Simulation summary

With HSE06, we obtain for Nb₂TaSi₂ in P4/mbm, #127 a volume of 15.6 Å³ per atom.
With r2SCAN, we obtain for Pd₂Ir₃La in P6/mmm, #191 a lanthanum 5d density of states at the Fermi energy per eV per lanthanum atom of 0.19, a lanthanum 4f density of states at the Fermi energy per eV per lanthanum atom of 0.053, an iridium 5d density of states at the Fermi energy per eV per iridium atom of 1.12 and a palladium 4d density of states at the Fermi energy per eV per palladium atom of 0.32.
With HSE06, we obtain for the (As_N + C_N) complex in GaN (remark: shallow levels aren't counted) a highest charge state in which the defect is stable of 3 e and a minimum stable charge of -1 e.
Calculations on MnHf₂Si₂ in C2/m, #12 with r2SCAN yield an elastic shear modulus of 95.8 GPa, a tensile modulus of 234 GPa, a Poisson coefficient of 0.22, a ρ of 9.64 g cm⁻³, a bulk modulus of 139 GPa and a universal anisotropy index A^U of 0.38.
With r2SCAN, we obtain for Ag3Au4Sn in I4/mmm a number of electrons in occupied 5p states per Sn atom of 2.9 and an occupied Sn 5p band center relative to the Fermi level of -4.14 eV.
Calculations on a configurationally random alloy of LaCu₀.₆₂₅Al₀.₃₇₅O₃ in R-3c, #167 with r2SCAN (remark: The cell didn't keep the structure that is given, since the atoms of one kind of site moved 0.09 Å together, so its values are those of a distorted form) yield an avg. interatomic distance for bonded Cu–O pairs of 1.95 Å and an avg. interatomic distance for bonded Al–O pairs of 1.91 Å.
With r2SCAN with HSE06 band edges, we obtain for Li_Mg in ZnCdMg₂O₄ in I-42m, #121 (remark: further charges may be stable) an emission linewidth at 300 K for electron capture by the 0 charge state of 0.56 eV.
With r2SCAN, we obtain for Au₃Pd in I4/mmm, #139 an average QTAIM atomic volume of Pd of 15.3 Å3 and an average QTAIM atomic volume of Au of 17.3 Å3.
With r2SCAN, we obtain for Al₂Fe₄Mn₂C in P4/mmm, #123 an E_form of -0.14 eV per atom.
When Tl (β, Im-3m) is measured, the work function is 3.78 eV (polycrystal, 533 K, photoemission). With r2SCAN, we obtain for the (100) surface of Tl in Im-3m (ending in Tl over Tl) a WF of 3.49 eV.
Calculations on the (10-17) surface of As₂Te₂S in R-3m, #166 (outermost layer Te, subsurface As, from the bulk band edges) with HSE06 yield a surface electron affinity χ of 4.33 eV.
Calculations on PaNiPb₂S₅ in Cmc2₁, #36 with r2SCAN yield an energy above the convex hull of 20 meV/atom, an energy of cohesion of 4.53 eV per atom, a ρ of 6.72 g cm⁻³ and a formation energy E_f calculated with spin–orbit coupling (SOC) of -0.988 eV per atom.
Calculations on Sb substituting for Si at the WSi₂(110)/Si(001) interface (1.12×10¹⁴ per cm²) with r2SCAN (remark: a nearly equal site gives another shift; an idealized interface; this method failed its lab check) yield an energy on the substitutional site in the interior of Si relative to the main interface site of 0.89 eV, a ΔE (substituting for Si in Si atomic layer 7, with respect to the main interfacial site) of 0.70 eV, a dopant energy on the Si lattice site in the third Si atomic layer from the interface, relative to the primary interface site of 0.30 eV, an energy difference ΔE (substitutional site in the 2nd Si atomic plane minus main interfacial site) of 0.09 eV, an E(Si site, 1st atomic layer of Si) − E(main interface site) of 0.00 eV and a relative energy (Si site in bulk-like WSi₂ vs. main interface site) of 2.45 eV.
With PET-MAD-S 1.6 (machine-learned potential), we obtain for SnSi₃ in P-6m2, #187 an average κ_L at 300 K of 42.11 W m-1 K-1, a lattice thermal conductivity perpendicular to the c axis at 300 K of 51.65 W m-1 K-1, a κ_L,c(300 K) of 23.02 W m-1 K-1 and an average lattice thermal conductivity of the isotopically pure crystal at 300 K of 46.48 W m-1 K-1.
With PBEsol, we obtain for Cl substituting for S in K2Cd2STe2 in C2/m (1 in 4) an energy of substitution of -0.02 eV.
With r2SCAN with HSE06's shift, we obtain for a-ZnO-In₂O₃-SnO₂-SiO₂ (molar ratio 59.8:8.7:16.3:15.2) (remark: a learned potential made the glass) a refractive index at 633 nm of 1.946.